Calculated properties

K2PuI4Cl2 [C2/m]; r2SCAN+rVV10; total magnetic moment per atom: 0.00 μB per atom
inverse perovskite Dy₃InN, Dy–In antisite pair, charge: 0; r²SCAN; energy cost of swapping two nearby atoms: 5.80 eV
RbCuCdF6 [Imma]; r²SCAN; average partial charge on rubidium by Bader partitioning: 0.93 e; average partial charge on copper by Bader partitioning: 1.75 e; average partial charge on cadmium by Bader partitioning: 1.52 e; average partial charge on fluorine by Bader partitioning: -0.70 e
CTe₂ [P-3m1]; r2SCAN+rVV10; cell volume per atom: 21.1 Å^3/atom
Mn4Pt2ZnCu [C222]; BEEF-vdW (remark: doubtful: it includes the strain energy of another functional's geometry); formation energy: -0.29 eV/atom
Fr₂PaOCl₅ [I4mm]; r2SCAN+rVV10 shifted to the HSE06 gap; RI at 589 nm (polarization ⊥ c): 1.73; c-axis refractive index at 589 nm: 1.74
V₂MoPt [P4/mmm]; r²SCAN; Vzz(V): 1.29 ×10²¹ V/m²; V quadrupolar coupling magnitude: 1.62 MHz; highest V NQR frequency: 0.347 MHz; Vzz(Mo): -4.58 ×10²¹ V/m²; ηQ(Mo): 0.00
CsGa₇ [R-3m]; r²SCAN; theoretical band gap: 0.00 eV